{"formula": "Zr-Fe-Rh compound Zr4FeRh", "sg": "#97", "xc": "r²SCAN", "conventional cell volume (12 atoms) [Å³]": 234.2}